compound & space group & theory & result \\
\hline
InSc$_{2}$Sn$_{2}$ & P4/mbm & r2SCAN meta-GGA & states at Fermi level with spin-orbit coupling 0.62 per eV per atom \\
NbTe$_{2}$ & Fmm2 & r2SCAN+rVV10 & states at Fermi level with spin-orbit coupling 0.40 per eV per atom \\
Bi$_{4}$Zr & I$\bar{4}$2m & r2SCAN+rVV10 & states at Fermi level with spin-orbit coupling 0.61 per eV per atom \\
Cs2HgU3S8 & Cm & r2SCAN+rVV10 & states at Fermi level with spin-orbit coupling 0.22 per eV per atom \\
FePt$_{2}$V & Pmmn & r2SCAN meta-GGA & states at Fermi level with spin-orbit coupling 0.49 per eV per atom; cohesive energy with spin-orbit coupling 5.42 eV/atom \\
BiCaSc & I4/mmm & r2SCAN+rVV10 & states at Fermi level with spin-orbit coupling 0.46 per eV per atom \\
Ca$_{4}$MgN$_{8}$Ta$_{3}$ & R$\bar{3}$m & r2SCAN meta-GGA & states at Fermi level with spin-orbit coupling 0.13 per eV per atom; cohesive energy with spin-orbit coupling 5.85 eV/atom \\
MgIrGe & P4/nmm & r2SCAN meta-GGA & states at Fermi level with spin-orbit coupling 0.43 per eV per atom \\
LaMgPt2Ga2 & P-3m1 & r2SCAN meta-GGA & states at Fermi level with spin-orbit coupling 0.58 per eV per atom \\
AuGaPSr$_{2}$ & P2$_{1}$/m & r2SCAN+rVV10 & states at Fermi level with spin-orbit coupling 0.30 per eV per atom \\
Ag$_{2}$Au$_{6}$Si & P$\bar{6}$2m & r2SCAN meta-GGA & states at Fermi level with spin-orbit coupling 0.24 per eV per atom \\
Ba4CrPa3O12 & Im-3m & r2SCAN meta-GGA & states at Fermi level with spin-orbit coupling 0.64 per eV per atom \\